r²SCAN gives Fe3CoPt2 (space group C2/m) a conventional cell volume of 158.7 Å³, a number of formula units Z of 2 and a volume per atom of 13.23 Å³.

r²SCAN+D4 predicts that ZrV2S4 (space group C2/m) has a conventional cell volume (Z = 2) of 258.6 Å³ and a volume per atom of 18.47 Å³.

r²SCAN predicts that Ti2FePd9 (space group P4/mmm) has a unit cell volume (Z = 1) of 175.8 Å³ and a volume per atom of 14.65 Å³.

r²SCAN+rVV10 predicts that TeO3 (space group C2/m) has a cell volume (16 atoms) of 216.3 Å³.

PET-OMAD-S (machine-learned potential) predicts that TiCu2 (space group P6/mmm) has a unit cell volume of 38.17 Å³, a number of formula units Z of 1 and a volume per atom of 12.72 Å³.

r²SCAN gives ScTaIr2SnTe (space group P-4m2) a unit cell volume of 122.1 Å³, a number of atoms in the cell of 6 and a volume per atom of 20.35 Å³.

r²SCAN gives Eu2NF2 (space group P-3m1) a cell volume of 78.85 Å³ and a number of formula units Z of 1.

PBEsol predicts that MoCo5 (space group Cmmm) has a unit cell volume of 131.5 Å³ and a number of formula units Z of 2.

SevenNet-0 (machine-learned potential) gives SnWO5 (space group I4mm) a unit cell volume of 271.2 Å³, a number of atoms in the cell of 14 and a volume per atom of 19.37 Å³.

r²SCAN predicts that Zr2Co3Ni (space group R-3m) has a cell volume V (hexagonal axes, 18 atoms) of 241.7 Å³.

r²SCAN gives CeSc2In9(BO3)12 (space group P3) a volume of the unit cell of 639.0 Å³, a number of atoms in the cell of 60 and a volume per atom of 10.65 Å³.

r²SCAN predicts that Sc2HfN3 (space group P-3m1) has a cell volume of 68.52 Å³, a number of formula units Z of 1 and a volume per atom of 11.42 Å³.